First-principles data

Q: What does HSE06 give for Y3Hg4Al2 (space group C2/m) (on the lattice of Y3Zn4Al2)?
A: The DOS near EF (about ±0.2 eV) is 0.394 states/eV per atom.

Q: What does r²SCAN give for HfTi2Au2NiAl3 (space group Amm2)?
A: The DOS near EF (about ±0.2 eV) is 0.444 states/eV per atom.

Task: estimate the r²SCAN result for Nb3MnFe2 (space group P4/mmm).
Answer: DOS near EF (about ±0.2 eV) 0.622 states/eV per atom, spin polarization P close to the Fermi level 38.94 % and maximum site-projected spin moment 1.809 μB

Task: estimate the HSE06 result for ordered Rb0.5K1.5N2F (space group Cm, no. 8) (under 10 GPa pressure).
Answer: DOS near EF (about ±0.2 eV) 0.294 states/eV per atom

Q: What does HISS give for Ti2AlO (space group P6_3/mmc, no. 194)?
A: The DOS near EF (about ±0.2 eV) is 0.447 states/eV per atom.

Q: What does WC give for a (001)-oriented Sr4RhPt surface (space group C2/c, no. 15) (slab thickness = 5.6 Å)?
A: The DOS near EF (about ±0.2 eV) is 0.496 states/eV per atom.

Task: estimate the r²SCAN result for Cu2SnTe3 (space group Imm2) (+3% biaxial strain in the (010) plane).
Answer: DOS near EF (about ±0.2 eV) 0.139 states/eV per atom, strain energy 15.19 meV/atom and mean in-plane stress σ∥ (positive = tensile) 2.704 GPa

Task: estimate the optB86b-vdW result for CoNi8 (space group I4/mmm, no. 139).
Answer: DOS near EF (about ±0.2 eV) 1.428 states/eV per atom, spin polarization P close to the Fermi level -76.94 % and maximum site-projected spin moment 1.761 μB

Task: estimate the r²SCAN result for InSb (space group P6_3/mmc, no. 194) (under 1 GPa pressure).
Answer: DOS near EF (about ±0.2 eV) 0.463 states/eV per atom and enthalpy referenced to the rock salt (B1) polymorph 33.01 meV/atom

Task: estimate the LDA result for a (10-10)-oriented Pd3Cu surface (space group P6_3/mmc, no. 194) (slab thickness = 9.3 Å) (remark: doubtful).
Answer: DOS near EF (about ±0.2 eV) 1.191 states/eV per atom

Task: estimate the HSE06 result for AuPd2Sn (space group I-4m2, no. 119).
Answer: DOS near EF (about ±0.2 eV) 0.325 states/eV per atom and average Fermi velocity 9.260 10⁵ m/s

Q: What does PBEsol give for SrRhSi (space group P4/nmm, no. 129) (fixed SrCoSi cell)?
A: The DOS near EF (about ±0.2 eV) is 0.463 states/eV per atom.

Q: What does vdW-DF-cx give for HfIr2Ga (space group I4/mmm, no. 139)?
A: The DOS near EF (about ±0.2 eV) is 0.224 states/eV per atom and the average Fermi velocity is 8.785 10⁵ m/s.

Task: estimate the PBEsol result for Ta6NiPt3 (space group Amm2, no. 38) (biaxial ε∥ = -0.75%, (100) plane).
Answer: DOS near EF (about ±0.2 eV) 0.755 states/eV per atom, strain energy 2.328 meV/atom and mean in-plane stress σ∥ (positive = tensile) -3.220 GPa

Task: estimate the vdW-DF3-opt2 result for Pt2ZnSi2 (space group P-3m1, no. 164) (under 8 GPa pressure).
Answer: DOS near EF (about ±0.2 eV) 0.304 states/eV per atom

Task: estimate the r²SCAN result for W4Ir2PtAg (space group Pmm2).
Answer: DOS near EF (about ±0.2 eV) 0.498 states/eV per atom